Calculated properties

According to r2SCAN + spin-orbit coupling, Al2SiSe in I-42d has a undoped carriers of each sign (900 K) of 2.1e+16 per cm³.

At the HSE06 + spin-orbit coupling level, tetragonal Ba4Bi2O in I4/mmm shows a undoped carriers of each sign (300 K) of 3.6e+14 per cm³, a undoped carriers of each sign (600 K) of 1.2e+17 per cm³ and a undoped carriers of each sign (900 K) of 1.2e+18 per cm³.